## Y5In2Bi2 (Cmce), dilute Ni solute
r2SCAN+rVV10 results
remark: it replaces In; with a chemical potential of -1.31 eV for the replaced atom
heat of solution from its element: -0.18 eV

## Ba₂V(BO₃)₂ (C2/m, No. 12), at 300 K
r2SCAN+U results
frequency below which heat is carried (50%): 58 cm-1
frequency below which heat is carried (90%): 216 cm-1

## V3Cr4Mn (P4/mmm)
r2SCAN results
plasma frequency: 4.20 eV
rms Fermi velocity: 3.59 ×10⁵ m/s
resistivity times mean free path: 11.2 ×10⁻¹⁶ Ω m²
lowest plasma frequency: 2.86 eV
highest plasma frequency: 4.73 eV
resistivity times mean free path along best axis: 8.81 ×10⁻¹⁶ Ω m²

## LS2 (Pbcn, No. 60)
r2SCAN results
energy above hull: 2 meV/atom
cohesive energy: 5.80 eV/atom
density: 2.51 g/cm³
observed: Li2Si2O5 (amorphous): density = 2.347 g/cm³